Calculations on a LaPt5/AlGaN2(10-10) Schottky junction with DFT-r2SCAN yield an interface energy of 1.25 J/m².

Calculations on a TaS2/diamond(111) Schottky junction with DFT-r2SCAN yield an interface energy of 3.62 J/m².

Calculations on a ScSi/Si(111) Schottky junction, with interfacial Al with DFT-r2SCAN yield an interface energy of 0.99 J/m².

With DFT-r2SCAN, we obtain for Ag on BeTe(001) an interface energy of 0.752 J/m².